DFT results

| crystal | space group | theory | result | measured |
|---|---|---|---|---|
| cubic Li4Al3Si3O12Cl | #218 | r²SCAN | convex hull distance ΔE_hull 5 meV atom⁻¹; E_coh 5.84 eV atom⁻¹; D_calc 2.33 g/cm³ | - |
| monoclinic Sr2FeRuO6 | #12 | r²SCAN+U | convex hull distance ΔE_hull 0.0 meV atom⁻¹; D_calc 5.89 g/cm³ | - |
| monoclinic ZnHCl | #14 | r²SCAN+rVV10 | convex hull distance ΔE_hull 43 meV atom⁻¹; E_coh 2.45 eV atom⁻¹; D_calc 3.20 g/cm³ | - |
| monoclinic Cs3La2BiSe6 | #12 | r²SCAN+rVV10 | convex hull distance ΔE_hull 2 meV atom⁻¹; E_coh 4.17 eV atom⁻¹; D_calc 5.38 g/cm³; formation energy with SOC -1.677 eV atom⁻¹ | - |
| tetragonal Cs4Cd3F10 | #139 | r²SCAN | convex hull distance ΔE_hull 0.0 meV atom⁻¹; E_coh 3.62 eV atom⁻¹; D_calc 5.37 g/cm³ | - |
| CsPu2Cl6 | C2/m | r²SCAN+U | convex hull distance ΔE_hull 16 meV atom⁻¹; D_calc 3.93 g/cm³ | - |
| orthorhombic SrGeSe2 | #31 | r²SCAN+rVV10 | convex hull distance ΔE_hull 114 meV atom⁻¹; E_coh 4.07 eV atom⁻¹; D_calc 4.84 g/cm³ | - |
| monoclinic Ag2AsS2 | #7 | r²SCAN | convex hull distance ΔE_hull 0.0 meV atom⁻¹; E_coh 3.07 eV atom⁻¹; D_calc 5.48 g/cm³ | density 5.61 g/cm³ (dervillite) |
| triclinic AgZrF6 | #2 | r²SCAN | convex hull distance ΔE_hull 70 meV atom⁻¹; E_coh 4.69 eV atom⁻¹; D_calc 4.20 g/cm³ | - |
| rhombohedral NiTi3V2(PO4)6 | #146 | r²SCAN+U | convex hull distance ΔE_hull 28 meV atom⁻¹; D_calc 3.32 g/cm³ | - |
| Ca2PaF11 | Ibam | r²SCAN | convex hull distance ΔE_hull 50 meV atom⁻¹; E_coh 4.95 eV atom⁻¹; D_calc 3.58 g/cm³; formation energy with SOC -3.511 eV atom⁻¹ | - |
| orthorhombic NaPtIrO4 | #74 | r²SCAN | convex hull distance ΔE_hull 99 meV atom⁻¹; E_coh 4.58 eV atom⁻¹; D_calc 8.89 g/cm³; formation energy with SOC -0.993 eV atom⁻¹ | - |
| trigonal LaYUO6 | #163 | r²SCAN | convex hull distance ΔE_hull 108 meV atom⁻¹; E_coh 6.99 eV atom⁻¹; D_calc 6.49 g/cm³; formation energy with SOC -3.630 eV atom⁻¹ | - |
| Cs2HgNpBr6 | Pmmn | r²SCAN+U | convex hull distance ΔE_hull 96 meV atom⁻¹; D_calc 4.03 g/cm³ | - |
| monoclinic SnH5C2PO3 | #9 | r²SCAN+rVV10 | convex hull distance ΔE_hull 17 meV atom⁻¹; E_coh 4.50 eV atom⁻¹; D_calc 2.84 g/cm³; formation energy with SOC -0.947 eV atom⁻¹ | - |
| cubic TiAuAl | #216 | r²SCAN | convex hull distance ΔE_hull 42 meV atom⁻¹; E_coh 4.41 eV atom⁻¹; D_calc 8.08 g/cm³; formation energy with SOC -0.564 eV atom⁻¹ | - |
| orthorhombic BaGdAgSe3 | #63 | r²SCAN+rVV10 | convex hull distance ΔE_hull 0.0 meV atom⁻¹; E_coh 4.77 eV atom⁻¹; D_calc 6.56 g/cm³ | - |
| orthorhombic CuMg14CoO16 | #47 | r²SCAN+U | convex hull distance ΔE_hull 14 meV atom⁻¹; D_calc 4.00 g/cm³ | - |
| monoclinic Rb2ReI2Cl4 | #12 | r²SCAN+rVV10 | convex hull distance ΔE_hull 22 meV atom⁻¹; E_coh 3.35 eV atom⁻¹; D_calc 4.37 g/cm³; formation energy with SOC -1.359 eV atom⁻¹ | - |
| CuCrZrS4 | P2/m | r²SCAN | convex hull distance ΔE_hull 85 meV atom⁻¹; E_coh 4.71 eV atom⁻¹; D_calc 4.36 g/cm³ | - |
| orthorhombic Cu11Mg4O15 | #25 | r²SCAN+U | convex hull distance ΔE_hull 34 meV atom⁻¹; D_calc 5.78 g/cm³ | - |
| monoclinic NaTl2PaSe4 | #10 | r²SCAN+rVV10 | convex hull distance ΔE_hull 0.0 meV atom⁻¹; E_coh 4.07 eV atom⁻¹; D_calc 7.07 g/cm³; formation energy with SOC -1.108 eV atom⁻¹ | - |
| monoclinic CdSO4·H2O | #14 | r²SCAN | convex hull distance ΔE_hull 0.0 meV atom⁻¹; E_coh 3.93 eV atom⁻¹; D_calc 3.84 g/cm³ | density 3.79 g/cm³ (293 K) |
| tetragonal K2BaSnTe4 | #121 | r²SCAN+rVV10 | convex hull distance ΔE_hull 2 meV atom⁻¹; E_coh 3.35 eV atom⁻¹; D_calc 4.77 g/cm³; formation energy with SOC -1.151 eV atom⁻¹ | K2BaSnTe4 (cubic): density 4.745 g/cm³ (single crystal, calculated from X-ray cell) |
| monoclinic BaCuInF7 | #15 | r²SCAN | convex hull distance ΔE_hull 9 meV atom⁻¹; E_coh 4.41 eV atom⁻¹; D_calc 5.23 g/cm³ | - |
| triclinic Li4Fe3Cr3Sn2O16 | #1 | r²SCAN+U | convex hull distance ΔE_hull 44 meV atom⁻¹; D_calc 4.86 g/cm³; formation energy with SOC -2.028 eV atom⁻¹ | - |
| tetragonal ordered K0.5Li0.5InBr4 | #119 | r²SCAN+rVV10 | convex hull distance ΔE_hull 112 meV atom⁻¹; E_coh 2.83 eV atom⁻¹; D_calc 3.50 g/cm³ | - |
| orthorhombic C10H6Cl2O2 | #19 | r²SCAN+rVV10 | convex hull distance ΔE_hull 251 meV atom⁻¹; E_coh 5.20 eV atom⁻¹; D_calc 1.79 g/cm³ | - |
| rhombohedral aluminum nitride (AlN) | #160 | r²SCAN | convex hull distance ΔE_hull 16 meV atom⁻¹; E_coh 5.81 eV atom⁻¹; D_calc 3.26 g/cm³ | AlN (P63mc): cohesive energy 266 kcal/mol; AlN (point group 6mm, P63mc): density 3.26 g/cm³ |
| tetragonal SrAc2S4 | #122 | r²SCAN+rVV10 | convex hull distance ΔE_hull 0.0 meV atom⁻¹; E_coh 5.69 eV atom⁻¹; D_calc 6.12 g/cm³; formation energy with SOC -2.558 eV atom⁻¹ | - |
| Tl2PbTcCl8 | P-1 | r²SCAN+rVV10 | convex hull distance ΔE_hull 103 meV atom⁻¹; E_coh 3.27 eV atom⁻¹; D_calc 4.94 g/cm³; formation energy with SOC -1.135 eV atom⁻¹ | - |
| tetragonal Nb2Co2GaSb | #122 | r²SCAN | convex hull distance ΔE_hull 15 meV atom⁻¹; E_coh 5.01 eV atom⁻¹; D_calc 8.38 g/cm³; formation energy with SOC -0.390 eV atom⁻¹ | - |